compound	symmetry	experimental value	method	result
Ca4OPSb	I4mm, no. 107	-	GW (G0W0@r2SCAN)	calculated least direct gap 2.67 eV; quasiparticle weight at valence top 0.77; quasiparticle weight at conduction bottom 0.78; calculated band gap with spin-orbit coupling 2.35 eV; calculated least direct gap with spin-orbit coupling 2.53 eV
As2Ba3O8	R-3m, no. 166	density 5.6 g/cm³ (trigonal)	HSE06	calculated least direct gap 6.54 eV; density 5.55 g/cm³; energy above competing phases -152 meV/atom
V4O5F7	P1	-	HSE06	calculated least direct gap 2.64 eV
Cs2InVI6	C2/m	-	HSE06	calculated least direct gap 1.09 eV; calculated band gap with spin-orbit coupling 1.02 eV
CdSb2Sn	I-42d, no. 122	-	HSE06	calculated least direct gap 0.19 eV; calculated band gap with spin-orbit coupling 0.00 eV
CoGeTe3	R-3, no. 148	-	HSE06	calculated least direct gap 1.27 eV; calculated band gap with spin-orbit coupling 0.47 eV; calculated least direct gap with spin-orbit coupling 1.18 eV
CrF6MnTl2	I4/mmm, no. 139	-	HSE06	calculated least direct gap 2.68 eV; calculated band gap with spin-orbit coupling 2.40 eV
H3NNaO3P	P6_3, no. 173	-	HSE06	calculated least direct gap 7.06 eV; calculated band gap with spin-orbit coupling 7.06 eV